Computed values

- BaSrZn (space group P4/mmm): r2SCAN elastic constant (C11) 36.3 GPa, elastic constant (C12) 9.2 GPa, elastic constant (C13) 8.8 GPa, elastic constant (C33) 27.6 GPa, elastic constant (C44) 10.0 GPa, elastic constant (C66) 12.7 GPa
- Hf2Sn (space group Cmmm), +2% biaxial strain in the (100) plane, other dimensions held: HSE06 lowest optical phonon at the zone centre (negative if imaginary) 78.06 cm⁻¹